Computed values

r2SCAN meta-GGA run on tetragonal VBaSe₄ (P4/nbm) (remark: the magnetic order is undecided) finished: magnetization M = 0.1 μB/atom